DFT results

Within DFT-r2SCAN, LaCoRu₂B₂ [Cmmm, No. 65] (remark: metallic, and in good metals electrons carry most of the heat) is found to have a B/G of 1.99, a speed of sound (longitudinal) of 6.14 km s⁻¹, a transverse speed of sound of 3.37 km s⁻¹, a mean acoustic wave velocity of 3.76 km s⁻¹, a Debye temperature of 477 K and a lower limit of lattice thermal conductivity of 1.3 W m-1 K-1. Within DFT-r2SCAN, BaRh₂In₅ [Immm, No. 71] (remark: metallic, and in good metals electrons carry most of the heat) is found to have a B/G of 2.32, a speed of sound (longitudinal) of 3.49 km s⁻¹, a transverse speed of sound of 1.83 km s⁻¹, a mean acoustic wave velocity of 2.04 km s⁻¹, a Debye temperature of 210 K and a lower limit of lattice thermal conductivity of 0.48 W m-1 K-1. Within DFT-r2SCAN, TiRh6Al [P4/mmm] (remark: metallic, and in good metals electrons carry most of the heat) is found to have a B/G of 2.14, a speed of sound (longitudinal) of 6.21 km s⁻¹, a transverse speed of sound of 3.33 km s⁻¹, a mean acoustic wave velocity of 3.72 km s⁻¹, a Debye temperature of 461 K and a lower limit of lattice thermal conductivity of 1.2 W m-1 K-1. GaSeF [Pnnm, No. 58] was studied in r2SCAN+rVV10, where its B/G equals 1.57, its speed of sound (longitudinal) equals 3.67 km s⁻¹, its transverse speed of sound equals 2.15 km s⁻¹, its mean acoustic wave velocity equals 2.39 km s⁻¹, its Debye temperature equals 266 K and its lower limit of lattice thermal conductivity equals 0.62 W m-1 K-1. Within DFT-r2SCAN, V₁₄WAl [Cmmm, No. 65] (remark: metallic, and in good metals electrons carry most of the heat) is found to have a B/G of 2.72, a speed of sound (longitudinal) of 5.67 km s⁻¹, a transverse speed of sound of 2.82 km s⁻¹, a mean acoustic wave velocity of 3.16 km s⁻¹, a Debye temperature of 393 K and a lower limit of lattice thermal conductivity of 1.1 W m-1 K-1. Within r2SCAN+U, SrZn2MnF8 [I-4] is found to have a B/G of 5.41, a speed of sound (longitudinal) of 4.65 km s⁻¹, a transverse speed of sound of 1.79 km s⁻¹, a mean acoustic wave velocity of 2.03 km s⁻¹, a Debye temperature of 258 K and a lower limit of lattice thermal conductivity of 0.83 W m-1 K-1. Within r2SCAN+rVV10, KZnAs [P6₃/mmc, No. 194] is found to have a B/G of 1.37, a speed of sound (longitudinal) of 4.41 km s⁻¹, a transverse speed of sound of 2.68 km s⁻¹, a mean acoustic wave velocity of 2.96 km s⁻¹, a Debye temperature of 299 K and a lower limit of lattice thermal conductivity of 0.62 W m-1 K-1. Ca₂InSn₂ [P4/mbm, No. 127] was studied in DFT-r2SCAN (remark: metallic, and in good metals electrons carry most of the heat), where its B/G equals 1.89, its speed of sound (longitudinal) equals 3.80 km s⁻¹, its transverse speed of sound equals 2.12 km s⁻¹, its mean acoustic wave velocity equals 2.36 km s⁻¹, its Debye temperature equals 229 K and its lower limit of lattice thermal conductivity equals 0.48 W m-1 K-1. thulium nickelate perovskite [P2₁/c, No. 14] was studied in r2SCAN+U, where its B/G equals 2.17, its speed of sound (longitudinal) equals 6.06 km s⁻¹, its transverse speed of sound equals 3.24 km s⁻¹, its mean acoustic wave velocity equals 3.62 km s⁻¹, its Debye temperature equals 496 K and its lower limit of lattice thermal conductivity equals 1.5 W m-1 K-1. Within DFT-r2SCAN, ScGeNbO₆ [P4₂nm, No. 102] is found to have a B/G of 2.00, a speed of sound (longitudinal) of 8.39 km s⁻¹, a transverse speed of sound of 4.60 km s⁻¹, a mean acoustic wave velocity of 5.13 km s⁻¹, a Debye temperature of 686 K and a lower limit of lattice thermal conductivity of 2.0 W m-1 K-1. Within DFT-r2SCAN, CaPtAuAl5 [Imm2] (remark: metallic, and in good metals electrons carry most of the heat) is found to have a B/G of 1.83, a speed of sound (longitudinal) of 5.10 km s⁻¹, a transverse speed of sound of 2.87 km s⁻¹, a mean acoustic wave velocity of 3.19 km s⁻¹, a Debye temperature of 359 K and a lower limit of lattice thermal conductivity of 0.86 W m-1 K-1. Within r2SCAN+rVV10, Cs₂YbCl₄ [I4/mmm, No. 139] is found to have a B/G of 2.40, a speed of sound (longitudinal) of 2.96 km s⁻¹, a transverse speed of sound of 1.53 km s⁻¹, a mean acoustic wave velocity of 1.72 km s⁻¹, a Debye temperature of 157 K and a lower limit of lattice thermal conductivity of 0.32 W m-1 K-1. Within DFT-r2SCAN, Y2FeRh4B4 [Fmmm] (remark: metallic, and in good metals electrons carry most of the heat) is found to have a B/G of 1.83, a speed of sound (longitudinal) of 6.52 km s⁻¹, a transverse speed of sound of 3.66 km s⁻¹, a mean acoustic wave velocity of 4.08 km s⁻¹, a Debye temperature of 517 K and a lower limit of lattice thermal conductivity of 1.4 W m-1 K-1. Ba₆Y₂Co₄O₁₅ [P2/c, No. 13] was studied in r2SCAN+U, where its B/G equals 2.06, its speed of sound (longitudinal) equals 5.20 km s⁻¹, its transverse speed of sound equals 2.82 km s⁻¹, its mean acoustic wave velocity equals 3.15 km s⁻¹, its Debye temperature equals 370 K and its lower limit of lattice thermal conductivity equals 0.94 W m-1 K-1. MnFe₄ [I4/m, No. 87] was studied in DFT-r2SCAN (remark: metallic, and in good metals electrons carry most of the heat), where its B/G equals 2.30, its speed of sound (longitudinal) equals 5.58 km s⁻¹, its transverse speed of sound equals 2.93 km s⁻¹, its mean acoustic wave velocity equals 3.27 km s⁻¹, its Debye temperature equals 421 K and its lower limit of lattice thermal conductivity equals 1.2 W m-1 K-1. Within DFT-r2SCAN, Dy2ZrS5 [Pnma] is found to have a B/G of 1.87, a speed of sound (longitudinal) of 5.17 km s⁻¹, a transverse speed of sound of 2.89 km s⁻¹, a mean acoustic wave velocity of 3.21 km s⁻¹, a Debye temperature of 351 K and a lower limit of lattice thermal conductivity of 0.82 W m-1 K-1. Within DFT-r2SCAN, Mg₅Rh₄Ir [P4/mmm, No. 123] (remark: metallic, and in good metals electrons carry most of the heat) is found to have a B/G of 1.97, a speed of sound (longitudinal) of 5.24 km s⁻¹, a transverse speed of sound of 2.88 km s⁻¹, a mean acoustic wave velocity of 3.22 km s⁻¹, a Debye temperature of 390 K and a lower limit of lattice thermal conductivity of 1.0 W m-1 K-1. Within DFT-r2SCAN, La2Pd4Ge3P [P-4m2] (remark: metallic, and in good metals electrons carry most of the heat) is found to have a B/G of 3.36, a speed of sound (longitudinal) of 4.45 km s⁻¹, a transverse speed of sound of 2.06 km s⁻¹, a mean acoustic wave velocity of 2.32 km s⁻¹, a Debye temperature of 258 K and a lower limit of lattice thermal conductivity of 0.66 W m-1 K-1. Within r2SCAN+rVV10, Sr₆NiRh [C2/m, No. 12] (remark: metallic, and in good metals electrons carry most of the heat) is found to have a B/G of 1.54, a speed of sound (longitudinal) of 3.03 km s⁻¹, a transverse speed of sound of 1.79 km s⁻¹, a mean acoustic wave velocity of 1.98 km s⁻¹, a Debye temperature of 172 K and a lower limit of lattice thermal conductivity of 0.31 W m-1 K-1. Within DFT-r2SCAN, Y₉In₃N₂ [P3̄m1, No. 164] (remark: metallic, and in good metals electrons carry most of the heat) is found to have a B/G of 1.64, a speed of sound (longitudinal) of 4.77 km s⁻¹, a transverse speed of sound of 2.77 km s⁻¹, a mean acoustic wave velocity of 3.07 km s⁻¹, a Debye temperature of 315 K and a lower limit of lattice thermal conductivity of 0.68 W m-1 K-1. Within r2SCAN+rVV10, molybdite (molybdenum trioxide) is found to have a B/G of 1.24, a speed of sound (longitudinal) of 5.11 km s⁻¹, a transverse speed of sound of 3.18 km s⁻¹, a mean acoustic wave velocity of 3.51 km s⁻¹, a Debye temperature of 452 K and a lower limit of lattice thermal conductivity of 1.2 W m-1 K-1. In experiments on it, the Debye temperature is 340 K (calorimetric, specific heat). Sc5Ir4Si10 [P4/mbm] was studied in DFT-r2SCAN (remark: metallic, and in good metals electrons carry most of the heat), where its B/G equals 2.35, its speed of sound (longitudinal) equals 5.93 km s⁻¹, its transverse speed of sound equals 3.09 km s⁻¹, its mean acoustic wave velocity equals 3.46 km s⁻¹, its Debye temperature equals 405 K and its lower limit of lattice thermal conductivity equals 1.0 W m-1 K-1. Within DFT-r2SCAN, Sc₃Pt₃Al₈ [C2/m, No. 12] (remark: metallic, and in good metals electrons carry most of the heat) is found to have a B/G of 2.35, a speed of sound (longitudinal) of 5.37 km s⁻¹, a transverse speed of sound of 2.80 km s⁻¹, a mean acoustic wave velocity of 3.13 km s⁻¹, a Debye temperature of 364 K and a lower limit of lattice thermal conductivity of 0.93 W m-1 K-1. Within DFT-r2SCAN, Y3ScIr4 [P4/mmm] (remark: metallic, and in good metals electrons carry most of the heat) is found to have a B/G of 2.75, a speed of sound (longitudinal) of 4.32 km s⁻¹, a transverse speed of sound of 2.14 km s⁻¹, a mean acoustic wave velocity of 2.40 km s⁻¹, a Debye temperature of 267 K and a lower limit of lattice thermal conductivity of 0.67 W m-1 K-1.